{"formula": "Li2NiBN", "sg": "Cmcm, no. 63", "xc": "GGA-PBE", "unit cell volume (Z = 4) [Å³]": 207.4}
{"formula": "RbMnSbI6", "sg": "P312", "xc": "r2SCAN+U+rVV10", "cell volume [Å³]": 393.8, "number of atoms in the cell": 9}
{"formula": "MnP-type palladium monosilicide", "xc": "GGA-PBEsol", "unit cell volume [Å³]": 116.3, "number of formula units Z": 4}
{"formula": "3R-MoS2", "sg": "R3m", "xc": "GFN1-xTB (tight binding)", "remark": "doubtful: it relaxed to a cell whose proportions differ from the given one's by over 8%", "conventional cell volume (hexagonal axes, 9 atoms) [Å³]": 160.1, "volume per atom [Å³]": 17.79}
{"formula": "La2NiCu", "sg": "Fm-3m, no. 225", "xc": "GGA-PBEsol", "volume of the unit cell [Å³]": 353.4, "number of atoms in the cell": 16}
{"formula": "Zn4Si3GeN8", "sg": "P1, no. 1", "xc": "GGA-PBE", "cell volume [Å³]": 182.8, "number of formula units Z": 1}
{"formula": "GaB2P2Sb", "sg": "P3m1, no. 156", "xc": "HISS", "unit cell volume [Å³]": 97.95, "number of formula units Z": 1}
{"formula": "La2YScO6", "sg": "Amm2, no. 38", "xc": "MACE-MPA-0 (machine-learned potential)", "cell volume V (20 atoms) [Å³]": 307.0, "volume per atom [Å³]": 15.35}